DFT results

## Y2Cu7Ga3 (P2/m)
r²SCAN results
4d-projected local density of states at the Fermi level per eV per yttrium atom: 0.74
3d-projected local density of states at the Fermi level per eV per copper atom: 0.11
4s-projected local density of states at the Fermi level per eV per gallium atom: 0.038
4p-projected local density of states at the Fermi level per eV per gallium atom: 0.41